First-principles data

Crystal; Space group; Functional; Relative contribution of polar optical phonons to electron scattering in the pure crystal at 900 K [%]; AMSET peak σS² along the most favourable axis divided by σS² along the least favourable axis at equal n-type doping and 900 K; (S²σ)_max along the best-performing axis (n-type, T = 900 K, AMSET) [μW/(cm K²)]; σ (AMSET, n_e = 10¹⁹ cm⁻³, T = 900 K) [S/cm]; Electron mobility at n = 10¹⁹ cm⁻³ and 900 K (AMSET) [cm² V⁻¹ s⁻¹]
rhombohedral Ba3 O4 Zn1; R-3c; AMSET without the carriers' screening of phonons (r2SCAN's bands fitted to HSE06's, with spin-orbit coupling); 99; 1.1; 3.5; 3; 2